DFT results

PBEsol predicts that Pd$_5$Ag$_7$ [C2/m] has a unit cell volume (Z = 2) of 376.6 Å³ and a volume per atom of 15.69 Å³.
PBE predicts that HfZr [P$\bar{6}$m2] has a unit cell volume of 45.91 Å³, a number of formula units Z of 1 and a volume per atom of 22.96 Å³.
MACE-MPA-0 (machine-learned potential) predicts that SrCrO$_4$ [I4$_1$/amd] has a unit cell volume of 387.9 Å³ and a number of formula units Z of 4.
r²SCAN gives Li$_3$H$_2$F [Cmc2$_1$] a unit cell volume of 236.4 Å³ and a number of formula units Z of 4.
PET-OMat-S+D3(BJ) (machine-learned potential) predicts that Rb$_2$TaSBr$_5$ [I4mm] has a unit cell volume (18 atoms) of 571.5 Å³.
r²SCAN predicts that Ta36AgSi17C18 [P-6m2] has a unit cell volume (72 atoms) of 991.4 Å³.
LDA gives HfPd$_2$ [Fmmm] a unit cell volume of 192.4 Å³ and a number of atoms in the cell of 12.
PBEsol predicts that Mg$_2$Ru$_2$O$_8$ClF [Cm] has a unit cell volume (Z = 2) of 469.6 Å³ and a volume per atom of 16.77 Å³.